* CsRb$_{2}$SiF$_{7}$ in P4/mbm: r2SCAN+SOC r2SCAN gap with the coupling 6.62 eV
* CuSe$_{3}$Br in Pmna: r2SCAN+SOC r2SCAN gap with the coupling 1.17 eV [observed: CuSe3Br (phase not stated): optical gap = 2.0 eV (single crystal, 298 K, approximate value, spectral reflectance)]
* Ga$_{3}$PSe$_{3}$ in Pmn2$_{1}$: r2SCAN+SOC r2SCAN gap with the coupling 1.16 eV
* C$_{13}$H$_{11}$Cl$_{2}$N$_{3}$O$_{3}$ in P2$_{1}$: r2SCAN+SOC r2SCAN gap with the coupling 2.23 eV
* CdInPS in R3m: r2SCAN+SOC r2SCAN gap with the coupling 1.15 eV
* Ba5Ge2N6 in C2/c: r2SCAN+SOC r2SCAN gap with the coupling 1.63 eV
* CeIBr$_{3}$ in C2/m: r2SCAN+SOC r2SCAN gap with the coupling 0.63 eV
* CaBi4Ti4O15 in Cmc21: r2SCAN+SOC r2SCAN gap with the coupling 2.73 eV [observed: band gap = 3.36 eV]
* TlCdZrF7 in Cmcm: r2SCAN+SOC r2SCAN gap with the coupling 5.40 eV
* rubidium mercury fluoride Rb$_{3}$Hg$_{2}$F$_{7}$ in I4/mmm: r2SCAN+SOC r2SCAN gap with the coupling 1.69 eV
* barium rhenium oxide Ba$_{16}$Re$_{6}$O$_{37}$ in C2/m: r2SCAN+SOC r2SCAN gap with the coupling 1.66 eV
* FrRbAt$_{2}$O$_{6}$ in Pm: r2SCAN+SOC r2SCAN gap with the coupling 1.54 eV
* C$_{26}$H$_{20}$N$_{6}$ in P$\bar{1}$: r2SCAN+SOC r2SCAN gap with the coupling 1.10 eV
* Ca2SiO4 in C2: r2SCAN+SOC r2SCAN gap with the coupling 4.89 eV
* Ba$_{2}$MgSbAs in Cmc2$_{1}$: r2SCAN+SOC r2SCAN gap with the coupling 1.04 eV
* CsLi$_{7}$(P$_{2}$O$_{7}$)$_{2}$ in P$\bar{1}$: r2SCAN+SOC r2SCAN gap with the coupling 6.13 eV